Pt6In2N in Fm-3m / hybrid DFT (HSE06) / volume of the conventional unit cell (36 atoms) 558.0 Å³
Al₃₅As₁₈MoP₁₈ in Pm / r2SCANh / volume of the unit cell (Z = 1) 1558 Å³ / volume per atom 21.64 Å³
As₇Co₃Li₉Tb₂ in P-6 / DFT (PBE) / unit cell volume 323.2 Å³ / number of formula units Z 1 / volume per atom 15.39 Å³
GeScSb3S7 in P3m1 / rVV10 / unit cell volume 285.0 Å³ / number of atoms in the cell 12
Ag3SbTe4 in I-42m / AM05 / cell volume V 519.2 Å³ / number of formula units Z 2 / volume per atom 32.45 Å³
CGeSiSn in R3m / PET-OMat-S (machine-learned potential) / unit cell volume (hexagonal axes) 227.7 Å³ / number of atoms in the cell 12
Nb₂O₈TiV in Immm / SevenNet-0 (machine-learned potential) / conventional cell volume (Z = 2) 279.9 Å³
ZnCd2F2Br4 in I4/mmm / PET-MAD-S 1.6 (machine-learned potential) / unit cell volume 536.8 Å³ / number of formula units Z 2 / volume per atom 29.82 Å³
Na₆O₈SiW in P2 / PET-OMat-S (machine-learned potential) / unit cell volume (16 atoms) 196.8 Å³ / volume per atom 12.30 Å³
Bi₁₃O₂₀ in I23 / hybrid DFT (HSE06) / cell volume (Z = 2) 1109 Å³
MgSe₇Zn₆ in R3m / DFT (PBEsol) / cell volume V (hexagonal axes, Z = 3) 960.1 Å³
Pd6AlSb2 in P-62m / DFT (r2SCAN) / volume of the conventional unit cell 148.0 Å³ / number of formula units Z 1
AlRe₂ in I4/mmm / SOGGA / unit-cell volume (6 atoms) 84.12 Å³
TaWS2Se2 in P3m1 / PBE+D3(BJ) / unit cell volume (Z = 1) 115.8 Å³
CCaMnO₆Si in R3 / DFT (PBEsol) / cell volume V (hexagonal axes) 355.3 Å³ / number of atoms in the cell 30
Ba₄CdSn₂Tl in R-3m / DFT (PBE) / cell volume (hexagonal axes, Z = 3) 927.5 Å³